When Cu₄TiTe₄ in No. 121 is calculated with DFT (LDA), the cell volume V is 408.9 Å³ and the number of atoms in the cell is 18.

We ran DFT-PBEsol on ZnC₂N₂S₂ in No. 15 and found that its cell volume V is 482.2 Å³, its number of formula units Z is 4 and its volume per atom is 17.22 Å³.